First-principles data

Task: estimate the r²SCAN result for tetragonal MgPd₄Cu₃ (100) (P4/mmm) (Pd₂Cu₂-terminated, with MgPd₂Cu beneath).
Answer: electron work function 4.9 eV

Q: What does r²SCAN give for rhombohedral Ca₂Pd₆Si (R3̄m)?
A: The bulk modulus B is 118 GPa.

Q: What does r²SCAN give for tetragonal NpFe₂Si₂ (I4/mmm)?
A: The formation energy per atom is -0.4 eV atom⁻¹.

Experimentally, GeTeSe (α) has a density of 5.6 g/cm³.
Task: estimate the r2SCAN+rVV10 result for triclinic GeTeSe (P1).
Answer: convex hull distance ΔE_hull 72 meV/atom, crystal binding energy relative to isolated atoms 3.19 eV atom⁻¹, mass per unit volume 4.99 g/cm^3 and DFT+SOC formation energy -0.101 eV atom⁻¹

Task: estimate the HSE06+SOC result for monoclinic PtGe₂Te₂Se₂ (C2/m).
Answer: undoped Seebeck coefficient along the third-best conducting direction at 300 K -18 μV/K, undoped Seebeck coefficient along the third-best conducting direction at 600 K 30 μV/K and undoped Seebeck coefficient along the third-best conducting direction at 900 K 28 μV/K

Task: estimate the r²SCAN result for cubic Rh₂CuSi (Fm3̄m).
Answer: density of electronic states at εF 0.34 per eV per atom

Q: What does r²SCAN give for triclinic Cs₄U₃Mo₃O₂₀ (P1)?
A: The hole effective mass at 4° from the b axis is 5.6 mₑ and the effective hole mass along a direction 6° from the a axis is 11 mₑ.

Task: estimate the HSE06 result for Au on Zr's site in amorphous ZrO2 (remark: this method missed its lab check; a learned potential made the glass).
Answer: σ of the vertical level E − EV over sites, q = 0 → -1 0.42 eV, σ of the vertical level E − EV over sites, q = -1 → -2 0.20 eV, σ of the vertical level E − EV over sites, q = -2 → -1 0.38 eV, σ of the vertical level E − EV over sites, q = -2 → -3 0.45 eV and σ of the vertical level E − EV over sites, q = -3 → -2 0.37 eV

Q: What does r²SCAN give for monoclinic Pd₈Cu₂Sn (C2/m)?
A: The elastic stiffness C11 is 259 GPa, the elastic stiffness C12 is 151 GPa, the elastic stiffness C13 is 113 GPa, the elastic stiffness C22 is 215 GPa, the elastic stiffness C23 is 151 GPa and the elastic stiffness C33 is 263 GPa.

Q: What does r²SCAN give for an As_S center (site 1 of 3) in triclinic Zn₆S₃SeTe₂ (P1) (1 in 6)?
A: The lattice constant a is 3.941 Å, the unit-cell parameter b is 7.057 Å, the c is 10.79 Å, the ⟨d⟩ from the doped site to its 4 NNs is 2.386 Å and the volume change per atom is 0.681 %.

Task: estimate the PBEsol+DMFT result for a 2D form of monoclinic PbMn₂I₆ (C2/m) (2 layers).
Answer: maximum PM-phase persistent d-shell moment 4.880 μB and maximum equal-time d-shell moment 4.892 μB

Task: estimate the the bands' velocities (r2SCAN, with PBEsol's spin-orbit correction) result for cubic ScZr₃Os₄ (Im3̄m) (spin-orbit: if heavy).
Answer: ωp (r2SCAN + SOC correction, if any) 5.11 eV